{"formula": "a-Hf0.58Mg0.42O1.58", "xc": "r2SCAN+rVV10", "remark": "a learned potential made the glass; this method failed its lab check; its conductivities tend to be low", "κ_AF at room temperature [W m⁻¹ K⁻¹]": 0.853, "thermal diffusivity (300 K) [mm²/s]": 0.326}
{"formula": "Cu2InSi", "sg": "#11", "xc": "r²SCAN", "EFG tensor eigenvalue V_zz for Cu [×10²¹ V/m²]": -3.49, "η_Q(Cu)": 0.89, "unsigned quadrupole coupling constant (QCC) of Cu [MHz]": 18.6, "highest nuclear quadrupole resonance frequency of copper [MHz]": 10.4, "EFG tensor eigenvalue V_zz for In [×10²¹ V/m²]": -4.18, "η_Q(In)": 0.19}
{"formula": "Sc5Rh6Ga", "sg": "#71", "xc": "r²SCAN", "wavelength of the reflectance dip [nm]": 430, "reflectivity at the dip [%]": 32}
{"formula": "AlCrS3", "sg": "Cmc21", "case": "at 600 K", "xc": "r2SCAN+rVV10", "phonon frequency at which cumulative κ_lat reaches 50% of the total [cm^-1]": 69, "phonon frequency at which cumulative κ_lat reaches 90% of the total [cm^-1]": 165}
{"formula": "YGeSbO5", "sg": "#61", "xc": "r2SCAN shifted to the HSE06 gap", "refractive index n_a at 589 nm": 2.05, "refractive index n_b at 589 nm": 2.03, "n_c(589 nm)": 2.04}
{"formula": "MnSiTe3", "sg": "#148", "xc": "r2SCAN+rVV10", "C15 [GPa]": -2.1}
{"formula": "GaAlVF6", "sg": "P312", "xc": "r2SCAN+U", "Ga phonon band center [cm^-1]": 67, "Al phonon band center [cm^-1]": 450, "V phonon band center [cm^-1]": 255, "F phonon band center [cm^-1]": 310}
{"formula": "C14H26AuF6N10Ni2O4P", "sg": "P-1", "xc": "r2SCAN+rVV10", "1s-projected electron count per H site in the occupied bands": 0.6, "occupied H 1s band center relative to the valence band maximum [eV]": -6.37, "2p-projected electron count per F site in the occupied bands": 5.4, "occupied F 2p band center relative to the valence band maximum [eV]": -6.16}